r²SCAN run on Ag₂Au₇Ga₂ (Immm, No. 71) finished: elastic constant (C11) = 125 GPa, elastic constant (C12) = 117 GPa, elastic constant (C13) = 112 GPa, elastic constant (C22) = 179 GPa, elastic constant (C23) = 101 GPa, elastic constant (C33) = 152 GPa
r²SCAN run on Pt₂GaSi (P2₁/m, No. 11) finished: elastic constant (C44) = 84.3 GPa, elastic constant (C55) = 102 GPa, elastic constant (C66) = 83.4 GPa, elastic constant (C15) = 10.7 GPa, elastic constant (C25) = 6.9 GPa, elastic constant (C35) = -10.6 GPa
r2SCAN+rVV10 run on niobium diselenide (NbSe₂) (P-6m2, No. 187) (remark: elastically unstable) finished: elastic constant (C11) = 139 GPa, elastic constant (C12) = 45.3 GPa, elastic constant (C13) = 4.0 GPa, elastic constant (C33) = 34.5 GPa, elastic constant (C44) = -7.3 GPa
r²SCAN run on Ru₂TaSn (I4/mmm, No. 139) finished: elastic constant (C11) = 370 GPa, elastic constant (C12) = 156 GPa, elastic constant (C13) = 170 GPa, elastic constant (C33) = 393 GPa, elastic constant (C44) = 100 GPa, elastic constant (C66) = 19.9 GPa
r2SCAN+rVV10 run on Ba₆NiPd₂ (C2/m, No. 12) finished: elastic constant (C44) = 5.4 GPa, elastic constant (C55) = 6.9 GPa, elastic constant (C66) = 8.4 GPa, elastic constant (C15) = 2.4 GPa, elastic constant (C25) = 1.7 GPa, elastic constant (C35) = 4.8 GPa
r²SCAN run on BaV2SiO8 (P-3) finished: elastic constant (C15) = 3.2 GPa
r²SCAN run on Hf2TiIr3 (Immm) finished: elastic constant (C44) = 106 GPa, elastic constant (C55) = 51.0 GPa, elastic constant (C66) = 118 GPa
r²SCAN run on NbSi (Cmcm) finished: elastic constant (C44) = 96.9 GPa, elastic constant (C55) = 154 GPa, elastic constant (C66) = 104 GPa
r2SCAN+rVV10 run on HgIn₄Te₂Se (P2/m, No. 10) finished: elastic constant (C44) = 23.4 GPa, elastic constant (C55) = 24.2 GPa, elastic constant (C66) = 16.0 GPa, elastic constant (C15) = -9.9 GPa, elastic constant (C25) = 9.6 GPa, elastic constant (C35) = 0.8 GPa
r²SCAN run on MnFe₆Al₃ (P2₁/m, No. 11) finished: elastic constant (C46) = -22.7 GPa
r2SCAN+U+rVV10 run on C7H9CoNO7 (P-1) finished: elastic constant (C24) = 0.2 GPa, elastic constant (C25) = -2.9 GPa, elastic constant (C26) = -23.4 GPa, elastic constant (C34) = -5.0 GPa, elastic constant (C35) = 2.1 GPa, elastic constant (C36) = 0.2 GPa
r2SCAN+U run on Ni₂Fe₃W(PO₄)₆ (R3, No. 146) finished: elastic constant (C15) = 1.9 GPa
r²SCAN run on Li₂CdPb (Fm-3m, No. 225) finished: elastic constant (C11) = 40.8 GPa, elastic constant (C12) = 33.9 GPa, elastic constant (C44) = 34.8 GPa
r2SCAN+U run on Bi₂CoPtO₈ (Cmmm, No. 65) finished: elastic constant (C11) = 356 GPa, elastic constant (C12) = 23.4 GPa, elastic constant (C13) = 93.8 GPa, elastic constant (C22) = 334 GPa, elastic constant (C23) = 146 GPa, elastic constant (C33) = 352 GPa
r²SCAN run on Y₂NiAl₆Si₄ (R-3m, No. 166) finished: elastic constant (C11) = 178 GPa, elastic constant (C12) = 57.5 GPa, elastic constant (C13) = 47.8 GPa, elastic constant (C33) = 159 GPa, elastic constant (C44) = 58.1 GPa, elastic constant (C14) = 11.4 GPa
r²SCAN run on ScVP (P4/nmm) finished: elastic constant (C11) = 212 GPa, elastic constant (C12) = 160 GPa, elastic constant (C13) = 74.3 GPa, elastic constant (C33) = 291 GPa, elastic constant (C44) = 104 GPa, elastic constant (C66) = 152 GPa
r²SCAN run on Y₆C₂O₃N (C2/m, No. 12) finished: elastic constant (C44) = 103 GPa, elastic constant (C55) = 103 GPa, elastic constant (C66) = 111 GPa, elastic constant (C15) = 0.7 GPa, elastic constant (C25) = -1.2 GPa, elastic constant (C35) = 0.1 GPa
r²SCAN run on Sr2MgPt2Al (Ibam) finished: elastic constant (C11) = 74.9 GPa, elastic constant (C12) = 43.7 GPa, elastic constant (C13) = 45.7 GPa, elastic constant (C22) = 57.9 GPa, elastic constant (C23) = 43.8 GPa, elastic constant (C33) = 72.5 GPa
r²SCAN run on CaTe₂O₅ (Pbcn, No. 60) finished: elastic constant (C44) = 14.9 GPa, elastic constant (C55) = 41.6 GPa, elastic constant (C66) = 22.5 GPa
r²SCAN run on La₃Rh₂Ge₄ (C2/m, No. 12) finished: elastic constant (C11) = 129 GPa, elastic constant (C12) = 69.6 GPa, elastic constant (C13) = 59.8 GPa, elastic constant (C22) = 140 GPa, elastic constant (C23) = 80.1 GPa, elastic constant (C33) = 123 GPa
r²SCAN run on LiCa₂SiN₃ (P2₁/c, No. 14) finished: elastic constant (C44) = 72.3 GPa, elastic constant (C55) = 59.3 GPa, elastic constant (C66) = 38.7 GPa, elastic constant (C15) = -22.8 GPa, elastic constant (C25) = -15.7 GPa, elastic constant (C35) = 0.8 GPa
r2SCAN+rVV10 run on La₃CuSnSe₇ (P6₃, No. 173) finished: elastic constant (C11) = 97.3 GPa, elastic constant (C12) = 31.8 GPa, elastic constant (C13) = 42.2 GPa, elastic constant (C33) = 69.8 GPa, elastic constant (C44) = 29.2 GPa
r2SCAN+rVV10 run on WMoSe₄ (P-6m2, No. 187) finished: elastic constant (C11) = 194 GPa, elastic constant (C12) = 44.3 GPa, elastic constant (C13) = 11.2 GPa, elastic constant (C33) = 48.1 GPa, elastic constant (C44) = 15.8 GPa
r²SCAN run on zinc-blende chromium nitride finished: elastic constant (C11) = 319 GPa, elastic constant (C12) = 173 GPa, elastic constant (C44) = 116 GPa
r²SCAN run on ScAlSn (Cmcm, No. 63) finished: elastic constant (C11) = 140 GPa, elastic constant (C12) = 62.3 GPa, elastic constant (C13) = 35.9 GPa, elastic constant (C22) = 103 GPa, elastic constant (C23) = 31.4 GPa, elastic constant (C33) = 196 GPa
r²SCAN run on YAgSeS (R-3m, No. 166) finished: elastic constant (C11) = 89.4 GPa, elastic constant (C12) = 63.6 GPa, elastic constant (C13) = 51.5 GPa, elastic constant (C33) = 94.4 GPa, elastic constant (C44) = 26.2 GPa, elastic constant (C14) = -5.6 GPa
r2SCAN+U run on CrV₂O₆ (P-1, No. 2) finished: elastic constant (C24) = -1.0 GPa, elastic constant (C25) = 0.8 GPa, elastic constant (C26) = 26.8 GPa, elastic constant (C34) = -7.8 GPa, elastic constant (C35) = 6.7 GPa, elastic constant (C36) = 3.7 GPa
r²SCAN run on Mg₂Pd₈As (P4/mmm, No. 123) finished: elastic constant (C11) = 192 GPa, elastic constant (C12) = 127 GPa, elastic constant (C13) = 123 GPa, elastic constant (C33) = 189 GPa, elastic constant (C44) = 62.1 GPa, elastic constant (C66) = 73.0 GPa
r²SCAN run on Pt₂SnSb (Pmma, No. 51) finished: elastic constant (C11) = 265 GPa, elastic constant (C12) = 96.0 GPa, elastic constant (C13) = 97.4 GPa, elastic constant (C22) = 185 GPa, elastic constant (C23) = 126 GPa, elastic constant (C33) = 186 GPa